DFT results

According to hybrid DFT (HSE06), the N–Ga complex (N_O–Ga_Sn) in rutile tin(IV) oxide has a spin magnetic moment in the -1 charge state of 1 μB.

According to r2SCAN+U shifted to the HSE06 gap, triclinic vanadium fluorophosphate [P-1] has a refractive index in the long-wavelength limit of 1.98, a high-frequency relative permittivity of 3.92, a refractive index n (λ = 589 nm) of 2.07, a birefringence Δn at long wavelengths of 0.264, a birefringence at 589 nm of 0.322 and a direct absorption onset at α = 1 μm⁻¹ of 2.60 eV.

According to r2SCAN+rVV10, Fm-3m CdF2(111) on I4/mmm K2HgO2(001) has a work of interfacial separation of 0.287 J/m², a smallest cross-interface atomic separation of 2.73 Å and an interface dipole barrier of 1.50 eV.

According to r2SCAN+D3(BJ)-ATM, a neutral Br vacancy in Cs2PtCl2Br2 [Pmm2] (28-atom cell) has a total spin moment per cell of 1 μB and a maximum site-projected spin moment of 0.549 μB.

According to DFT (r2SCAN), YMg3P3 [P63/mmc] has a hull distance of 52 meV/atom, an atomisation energy per atom of 3.84 eV/atom and a mass per unit volume of 2.73 g/cm^3.

At the r2SCAN+rVV10 level, monoclinic HfLaSe3 [C2/m] shows a main component Vzz of the EFG tensor at La of 4.07 ×10²¹ V/m², a quadrupole asymmetry parameter for lanthanum of 0.77, a size of the La NMR quadrupolar coupling CQ of 20.3 MHz, a highest zero-field quadrupole resonance frequency of the La nuclei of 4.07 MHz, a main component Vzz of the EFG tensor at Hf of -5.49 ×10²¹ V/m² and a quadrupole asymmetry parameter for hafnium of 0.42.

At the DFT (r2SCAN) level, monoclinic TlPbO5As [C2/c] shows a hull distance of 0.0 meV/atom, an atomisation energy per atom of 3.99 eV/atom, a mass per unit volume of 7.88 g/cm^3 and a formation energy per atom including spin-orbit coupling of -1.187 eV/atom.

At the DFT (r2SCAN) level, SrNi5Ge2 [Immm] shows a real relative permittivity (n² − k²) at 633 nm of -8.0 and an ε2 at 633 nm of 16.